* β-trisilicon tetranitride: non-SCC DFTB (tight binding) unit cell volume 146.5 Å³, number of atoms in the cell 14
* barium aluminum niobate (Fm3̄m): DFT (PBEsol) unit cell volume 499.4 Å³, number of atoms in the cell 40
* HfTi₂N (C2/m): r2SCAN meta-GGA unit cell volume 241.4 Å³, number of formula units Z 4, volume per atom 15.09 Å³
* Ti₂InC MAX phase: DFT-LDA unit cell volume (Z = 2) 114.5 Å³, volume per atom 14.32 Å³